DFT results

Formula  Symmetry  System  Theory  Remark  Result  experimental value
Sr2Cu(SeO3)3  P-1  -  HSE06 hybrid DFT  -  magnitude of the largest Cu magnetic moment within atomic spheres 0.76 μB  -
baddeleyite (ZrO₂)  -  absolute temperature 300 K  r2SCAN meta-GGA  -  median mean free path of heat carriers 25 nm; median group velocity of heat-carrying phonons 3.6 km/s; median phonon lifetime (heat-carrying modes) 6.3 ps  -
triclinic WCl₄  P1̄  -  r²SCAN+U+rVV10  -  constant-volume specific heat capacity at 298 K 0.352 J/g·K  -
tetragonal Ni₁₄CrMo  P4/mmm  -  r2SCAN meta-GGA  -  μ_0M_s 0.19 T; spin polarization of the density of states at the Fermi level -83 %  -
Sc2MgC  P63/mmc  -  r2SCAN meta-GGA  -  ρλ figure of merit along the worst transport axis 75.4 ×10⁻¹⁶ Ω m²  -
orthorhombic SnSr₂S₄  Ama2  Mn_Sn  r²SCAN+rVV10 with HSE06 band edges  further charges may be stable  donor level (0/1+) above E_v 1.36 eV; donor level (0/1+) below E_c 2.25 eV; acceptor level (1-/0) above E_v 1.75 eV; acceptor level (1-/0) below E_c 1.86 eV; double acceptor level (2-/1-) above E_v 2.10 eV; double acceptor level (2-/1-) below E_c 1.50 eV  -
tetragonal YAsS  P4/nmm  -  r2SCAN meta-GGA  -  principal component of the electric field gradient at the sulfur site -2.52 ×10²¹ V/m²; η_Q(S) 0.00; modulus of the sulfur nuclear quadrupole coupling e²Qq/h 4.23 MHz; highest NQR transition frequency for S 2.12 MHz  -
alpha-Ni₂SiO₄  -  -  r²SCAN+U  -  mass density 4.89 g/cm³; energy relative to the most stable decomposition products -8 meV atom⁻¹  density = 4.917 g/cm³ (olivine, X-ray density)
orthorhombic Ga₃ZnZr₄  Pmm2  -  r2SCAN meta-GGA  -  Zr 4d PDOS at E_F (states/eV/Zr atom) 1.07; Zn 3d PDOS at E_F (states/eV/Zn atom) 0.031; Ga 4s PDOS at E_F (states/eV/Ga atom) 0.006; Ga 4p PDOS at E_F (states/eV/Ga atom) 0.18  -
Sn2(SO4)F2·H2O  P21/c  -  r²SCAN+rVV10  -  mean Bader basin volume V_Bader of Sn 22.7 Å³; mean Bader basin volume V_Bader of H 1.4 Å³; mean Bader basin volume V_Bader of S 3.5 Å³; mean Bader basin volume V_Bader of O 15.6 Å³; mean Bader basin volume V_Bader of F 13.1 Å³  -
Y2Ru3Ga5  Ibam  -  r2SCAN meta-GGA  -  4d orbital population per Y atom (occupied states) 2.0; yttrium 4d band centre (filled states only, Fermi level at zero) -2.36 eV; 4d orbital population per Ru atom (occupied states) 7.4; ruthenium 4d band centre (filled states only, Fermi level at zero) -2.05 eV; 4s orbital population per Ga atom (occupied states) 1.1; gallium 4s band centre (filled states only, Fermi level at zero) -6.51 eV  -
trigonal Ga₃Fe₂  P3̄m1  -  r2SCAN meta-GGA  -  DOS near E_F (about ±0.2 eV) 0.288 states/eV per atom; spin polarisation of the electronic states near the Fermi level -23.84 %; Voigt–Reuss–Hill shear modulus 63.97 GPa; VRH Young's modulus 160.4 GPa; c11 198.5 GPa; c12 82.61 GPa  -
cubic C  Fd3̄m  S_C–Cᵢ  HSE06 hybrid DFT  the host may rearrange around S_C–C_i(0); the host may rearrange around S_C–C_i(-1)  acceptor level (1-/0) above E_v 4.47 eV; acceptor level (1-/0) below E_c 0.84 eV  -
monoclinic C₈H₈Ag₂N₆O₇S  Cc  -  r²SCAN+rVV10  -  ΔE_f -0.15 eV atom⁻¹  -
trigonal Bi₃SeBr₇  P3m1  -  r²SCAN+rVV10  -  6s orbital population per Bi atom (occupied states) 2.0; band center ε_6s − E_VBM of occupied Bi states -9.48 eV; 6p orbital population per Bi atom (occupied states) 2.1; 4p orbital population per Se atom (occupied states) 4.4; band center ε_4p − E_VBM of occupied Se states -1.41 eV; 4p orbital population per Br atom (occupied states) 5.3  -
Au2CdSiS2Se2  C2  -  HSE06 hybrid DFT  -  electron effective mass 0.22 m_0  -
CsCl-type GaCo  -  -  r2SCAN meta-GGA  -  Co 3d PDOS at E_F (states/eV/Co atom) 0.46; Ga 4s PDOS at E_F (states/eV/Ga atom) 0.010; Ga 4p PDOS at E_F (states/eV/Ga atom) 0.11  -
cubic DySb  Pm3̄m  -  r²SCAN+rVV10  -  Fermi-level DOS including spin-orbit effects 0.41 per eV per atom  -
tetragonal In₃CuP₂Te₂(001) surface  P4̄m2  outermost layer a half-occupied layer of Cu, subsurface Te, from the bulk band edges  HSE06 hybrid DFT  -  CBM depth below vacuum 4.23 eV  -
AgTi3S6  R-3  -  r2SCAN meta-GGA  -  volume-normalised absorption cross-section of a small spherical particle in water over 400–700 nm 15 μm²/μm³; volume-normalised absorption cross-section of a small spherical particle in water over 700–1350 nm 5.1 μm²/μm³  -
trigonal Ni₃Ba₂K₂TeO₁₂  P3̄m1  -  r²SCAN+U  -  incompressibility 70 GPa  -
monoclinic Pt₂SnO₆  C2/m  two-dimensional (2D) nanosheet, 1-layer  SevenNet-l3i5+D3(BJ) (machine-learned potential)  -  cleaving energy 0.40 J/m²  -
H3OBr  R3m  -  CAM-B3LYP  -  calculated max. energy gap near E_F 8.468 eV; calculated E_LUMO − E_HOMO 8.468 eV  -
tetragonal NiCo₅Ru₂  I4/mmm  -  GGA-PBEsol  without LO-TO splitting  highest optical phonon frequency at Γ 288 1/cm  -